First-principles data

crystal & space group & method & result \\
\hline
Cu8In7CrSe8S8 & C2 & HSEsol & volume of the unit cell 1405 Å³; number of formula units Z 2 \\
Zn2SnGeS6 & R3 & PBE+D3(BJ) & volume of the unit cell (hexagonal axes) 570.9 Å³; number of atoms in the cell 30; volume per atom 19.03 Å³ \\
tetragonal Ag1 Fe1 Ga2 Rh4 & #123 & GGA-PBEsol & volume of the unit cell 109.9 Å³; number of formula units Z 1 \\
filled skutterudite SrRu4As12 & - & r²SCAN & volume of the unit cell (Z = 2) 625.9 Å³ \\
monoclinic Cu1 Mn1 O5 P1 & #15 & r²SCAN & volume of the unit cell (Z = 4) 347.5 Å³ \\
cubic rubidium cadmium fluoride & #221 & r2SCAN+rVV10 & volume of the unit cell 84.70 Å³; number of formula units Z 1 \\
monoclinic Cd3 Mg3 S5 Se1 & #8 & PET-OMat-S (machine-learned potential) & volume of the unit cell (24 atoms) 605.0 Å³; volume per atom 25.21 Å³ \\
CdAl3Sb5 & C2 & r2SCAN+rVV10 & volume of the unit cell (Z = 4) 1107 Å³ \\
rhombohedral Rh1 Se2 Tl1 & #166 & GGA-PBEsol & volume of the unit cell (hexagonal axes) 262.1 Å³; number of atoms in the cell 12 \\
monoclinic Na1 Te3 W3 & #12 & r2SCAN+rVV10 & volume of the unit cell (Z = 4) 734.2 Å³ \\
W2Se3Te & Cm & rVV10 & volume of the unit cell (24 atoms) 545.8 Å³ \\
orthorhombic Nb3 Se1 Te1 & #42 & rev-vdW-DF2 & volume of the unit cell (60 atoms) 1260 Å³ \\